We ran r2SCAN on Co$_5$Se$_4$ (space group P4mm, tetragonal) and found that its unit cell volume (Z = 1) is 160.5 Å³ and its volume per atom is 17.83 Å³.